| Crystal | Symmetry | Functional | Result |
|---|---|---|---|
| BaSr$_{2}$Hf$_{2}$O$_{7}$ | #139 | r²SCAN | mean Bader effective charge Q$_{B}$ of Ba 1.57 e; mean Bader effective charge Q$_{B}$ of Sr 1.60 e; mean Bader effective charge Q$_{B}$ of Hf 2.66 e; mean Bader effective charge Q$_{B}$ of O -1.44 e |
| PrCu3Fe4O12 | Im-3 | r2SCAN+U | mean Bader effective charge Q$_{B}$ of Pr 2.22 e; mean Bader effective charge Q$_{B}$ of Cu 1.28 e; mean Bader effective charge Q$_{B}$ of Fe 1.92 e; mean Bader effective charge Q$_{B}$ of O -1.15 e |
| Sc$_{3}$HfZn$_{4}$ | #123 | r²SCAN | mean Bader effective charge Q$_{B}$ of Sc 1.45 e; mean Bader effective charge Q$_{B}$ of Hf 1.08 e; mean Bader effective charge Q$_{B}$ of Zn -1.35 e |
| Hf$_{2}$Co$_{2}$Si | #65 | r²SCAN | mean Bader effective charge Q$_{B}$ of Hf 1.47 e; mean Bader effective charge Q$_{B}$ of Co -1.15 e; mean Bader effective charge Q$_{B}$ of Si -0.63 e |
| Y$_{2}$Ag$_{3}$Ga | #25 | r²SCAN | mean Bader effective charge Q$_{B}$ of Y 1.68 e; mean Bader effective charge Q$_{B}$ of Ag -0.89 e; mean Bader effective charge Q$_{B}$ of Ga -0.68 e |
| Ni5Pt | P-62m | r²SCAN | mean Bader effective charge Q$_{B}$ of Ni 0.13 e; mean Bader effective charge Q$_{B}$ of Pt -0.67 e |
| C5H4CuNS | C2/c | r2SCAN+rVV10 | mean Bader effective charge Q$_{B}$ of N -1.33 e; mean Bader effective charge Q$_{B}$ of H 0.07 e; mean Bader effective charge Q$_{B}$ of Cu 0.58 e; mean Bader effective charge Q$_{B}$ of C 0.16 e; mean Bader effective charge Q$_{B}$ of S -0.34 e |
| Ba$_{8}$Pt$_{3}$P | #166 | r2SCAN+rVV10 | mean Bader effective charge Q$_{B}$ of Ba 0.89 e; mean Bader effective charge Q$_{B}$ of Pt -1.74 e; mean Bader effective charge Q$_{B}$ of P -1.87 e |
| LiRhGa2 | Fm-3m | r²SCAN | mean Bader effective charge Q$_{B}$ of Li 0.85 e; mean Bader effective charge Q$_{B}$ of Rh -1.21 e; mean Bader effective charge Q$_{B}$ of Ga 0.18 e |
| α-metaboric acid (H$_{3}$B$_{3}$O$_{6}$) | - | r2SCAN+rVV10 | mean Bader effective charge Q$_{B}$ of H 0.66 e; mean Bader effective charge Q$_{B}$ of B 2.43 e; mean Bader effective charge Q$_{B}$ of O -1.55 e |
| SrAu$_{4}$In$_{5}$ | #12 | r²SCAN | mean Bader effective charge Q$_{B}$ of Sr 1.46 e; mean Bader effective charge Q$_{B}$ of Au -0.97 e; mean Bader effective charge Q$_{B}$ of In 0.49 e |
| SrCaZnSi$_{3}$ | #69 | r²SCAN | mean Bader effective charge Q$_{B}$ of Sr 1.32 e; mean Bader effective charge Q$_{B}$ of Ca 1.39 e; mean Bader effective charge Q$_{B}$ of Zn -0.35 e; mean Bader effective charge Q$_{B}$ of Si -0.79 e |
| BaMnVF$_{7}$ | #15 | r2SCAN+U | mean Bader effective charge Q$_{B}$ of Ba 1.76 e; mean Bader effective charge Q$_{B}$ of Mn 1.65 e; mean Bader effective charge Q$_{B}$ of V 2.13 e; mean Bader effective charge Q$_{B}$ of F -0.79 e |
| Ba$_{2}$CaAlSn$_{2}$ | #72 | r²SCAN | mean Bader effective charge Q$_{B}$ of Ba 1.13 e; mean Bader effective charge Q$_{B}$ of Ca 1.25 e; mean Bader effective charge Q$_{B}$ of Al 0.32 e; mean Bader effective charge Q$_{B}$ of Sn -1.92 e |
| Mg$_{3}$Cu$_{7}$Zn$_{2}$ | #166 | r²SCAN | mean Bader effective charge Q$_{B}$ of Mg 1.57 e; mean Bader effective charge Q$_{B}$ of Cu -0.60 e; mean Bader effective charge Q$_{B}$ of Zn -0.26 e |
| CsRbSiSe$_{2}$S | #12 | r2SCAN+rVV10 | mean Bader effective charge Q$_{B}$ of Cs 0.80 e; mean Bader effective charge Q$_{B}$ of Rb 0.82 e; mean Bader effective charge Q$_{B}$ of Si 2.44 e; mean Bader effective charge Q$_{B}$ of Se -1.32 e; mean Bader effective charge Q$_{B}$ of S -1.43 e |